Simulation summary

Fm-3m SrS(100)/I-43d Th3P4(100) heterointerface
functional: r2SCAN+rVV10 with HSE06 band edges
valence-band offset (SrS minus Th3P4): -1.81 eV
conduction-band offset (SrS minus Th3P4): 1.06 eV

C3 Y4 [#220], holes
functional: r2SCAN with spin–orbit coupling
remark: The undoped crystal's own electrons and holes change the coefficient by 10 μV/K or more up to 10¹⁸ per cm³ at 900 K, and the second set's often at heavier doping and lower temperature too. Those values hang on the gap, and on giving electrons and holes the same relaxation time. r2SCAN usually makes a gap too narrow. HSE06 gives these bands a gap of 1.13 eV
Seebeck coefficient at 300 K and a carrier concentration of 1e+18 cm⁻³: 436 μV/K
Seebeck coefficient at 300 K and a carrier concentration of 1e+19 cm⁻³: 244 μV/K
Seebeck coefficient at 300 K and a carrier concentration of 1e+20 cm⁻³: 90 μV/K
Seebeck coefficient at 300 K and a carrier concentration of 1e+21 cm⁻³: 24 μV/K

S3 Se3 Sn2 Ti1 [#156], at 1 GPa
functional: rVV10
min. optical phonon freq. at Γ (imag. as negative): 23.80 cm^-1

Cl1 F6 La1 Ti1 [#11]
functional: HSE06
calculated minimum vertical gap between the valence and conduction bands: 4.51 eV
calculated band gap with SOC: 4.49 eV

Ca1 Sn1 Zn1 [#62]
functional: r²SCAN
bare Drude plasma energy: 2.46 eV
smallest principal Drude plasma energy ħω_p: 2.04 eV
lowest volume plasmon energy Ep: 12.92 eV
absorptance averaged over the solar spectrum in the opaque limit: 47 %
daylight transmittance of a 10 nm film: 14 %
hyperbolic spectral bandwidth Δ(ħω): 0.09 eV

K1 Se1 [#187], on the lattice of RbSe
functional: PBEsol+D3
calculated band gap: 0.5 eV

Bi1 Ga3 Lu2 Mo2 O12 (001) surface [#142]
functional: r2SCAN+U
E_surf: 1.4 J m⁻²

scheelite-type LuVO4 [I41/a], Cl on O's site
functional: r2SCAN with HSE06 band edges
remark: further charges may be stable
no-phonon line energy for hole trapping by the defect in charge state 0: 2.85 eV
Franck–Condon relaxation energy on hole trapping by the 0 charge state: 0.78 eV
mean energy of the phonons coupled to hole capture by a centre of charge 0: 80 meV
Huang–Rhys factor (lower bound) for hole capture in the 0 charge state: 9.7
classical energy barrier for hole capture by multiphonon emission at charge 0: 1.38 eV
PL band maximum ħω_max for radiative capture of a VBM hole in charge state 0: 2.07 eV

Ba2 Nb1 O6 Pu1 [#12]
functional: r2SCAN+U
Nb quadrupolar coupling magnitude: 5.27 MHz
highest Nb NQR frequency: 0.870 MHz

La3 N1 Te3 [#62]
functional: r2SCAN+rVV10
formation energy: -1.9 eV per atom

Ca1 In1 Mg1 Pt1 [#38]
functional: r²SCAN
rigidity modulus: 30.4 GPa
modulus of elasticity in tension: 78.7 GPa
Poisson's ratio ν: 0.29
density ρ: 6.92 g/cc
B: 63.3 GPa
universal elastic anisotropy (AU): 0.78

Ta2MoWS8 [Pmm2]
functional: optPBE-vdW
calculated band gap: 0.0 eV

Li4MnW3O12 [P2]
functional: r2SCAN+U
net magnetic moment μ: 0.0 μB per atom

orthorhombic EuNbO3 (110) surface, half a plane of Nb termination above O
functional: r²SCAN
Δz of surface Nb (positive away from the slab center): -0.62 Å

Ba1 O5 Ti2 [#5], Ba_Ti–Ti_Ba double antisite, charge: 0
functional: r²SCAN
remark: ends as another defect, in which an exchanged atom lies far from the site that it was given
antisite pair formation energy (nearby sites): 3.91 eV

Al1 N1 [#160], conduction electrons
functional: r2SCAN with spin–orbit coupling
Seebeck coefficient at 600 K and a carrier concentration of 1e+18 cm⁻³: -583 μV/K
Seebeck coefficient at 600 K and a carrier concentration of 1e+19 cm⁻³: -386 μV/K
Seebeck coefficient at 600 K and a carrier concentration of 1e+20 cm⁻³: -197 μV/K
Seebeck coefficient at 600 K and a carrier concentration of 1e+21 cm⁻³: -57 μV/K

Ag1 Ga1 O4 Zn2 [#121], conduction electrons
functional: HSE06 with spin–orbit coupling
maximum PF/τ at 300 K: 2.0 ×10¹⁰ W/(m K² s)
maximum PF/τ at 600 K: 5.7 ×10¹⁰ W/(m K² s)
maximum PF/τ at 900 K: 10 ×10¹⁰ W/(m K² s)

Ge2 In3 Ni1 Sr3 [#189]
functional: r²SCAN
Ni–In nearest-neighbor distance: 2.89 Å
In–Ge nearest-neighbor distance: 2.95 Å
Sr–Ni nearest-neighbor distance: 3.11 Å

R-3m TlSbTe2(0001)/F-43m GaAs(111)A heterointerface, coincidence cell 2
functional: r2SCAN+rVV10 with HSE06 band edges
valence-band offset (TlSbTe2 minus GaAs): -0.117 eV
conduction-band offset (TlSbTe2 minus GaAs): -1.31 eV

C3 Os1 Sc3 [#63]
functional: r²SCAN
Im ε_inter at ħω = 0.5 eV: 45
Im ε_inter at ħω = 0.75 eV: 28
Im ε_inter at ħω = 1 eV: 21
Im ε_inter at ħω = 1.25 eV: 14
Im ε_inter at ħω = 1.5 eV: 9.7
Im ε_inter at ħω = 2 eV: 11

Pd(111)/Sr2TiO4(001) (K2NiF4 structure)
functional: r2SCAN+rVV10
remark: this method failed a lab check: a work of adhesion's change between two substrates
reversible work per unit area to separate the interface into two free surfaces: 1.12 J m⁻²
work of adhesion (limited to the metal's work of cohesion): 1.12 J m⁻²
wetting angle θ: 114 deg

Au2 Ga2 Zn1 [#194]
functional: r²SCAN
atomic volume: 19 Å³ per atom

Ba3Gd4O9 [R32], (02-27) surface
functional: r²SCAN
surface ionization potential (IP): 3.7 eV

Rb2BaP2O6 [C2/m]
functional: r²SCAN
principal EFG component Vzz at the Rb site: 2.36 ×10²¹ V/m²
EFG asymmetry (Rb): 0.21
Rb quadrupolar coupling magnitude: 7.63 MHz
highest Rb NQR frequency: 3.84 MHz
principal EFG component Vzz at the Ba site: -3.57 ×10²¹ V/m²
EFG asymmetry (Ba): 0.29